Simulation summary

formula	space group	functional	remark	result
anti-Ruddlesden–Popper Ca₄Bi₂O	-	r²SCAN+rVV10	-	high-frequency edge of the phonon DOS 410 cm⁻¹; frequency of the highest longitudinal optical (LO) mode at the Γ point 374 cm⁻¹; mean vibrational frequency 161 cm⁻¹; ΘD from the first moment of the phonon DOS 309 K; largest frequency gap in the phonon band structure 0 cm⁻¹; E_ZPE 30.0 meV atom⁻¹
Y₂FeRuO₇	Imma, No. 74	r²SCAN+U	may be too low, without LO-TO splitting	high-frequency edge of the phonon DOS 763 cm⁻¹
ZnMnSi₂O₆	C2/c, No. 15	r²SCAN+U	-	high-frequency edge of the phonon DOS 1110 cm⁻¹; frequency of the highest longitudinal optical (LO) mode at the Γ point 1110 cm⁻¹; mean vibrational frequency 459 cm⁻¹; ΘD from the first moment of the phonon DOS 881 K; largest frequency gap in the phonon band structure 69 cm⁻¹; E_ZPE 85.4 meV atom⁻¹
BaHfSe₃	P1̄, No. 2	r²SCAN+rVV10	may be too low, without LO-TO splitting	high-frequency edge of the phonon DOS 236 cm⁻¹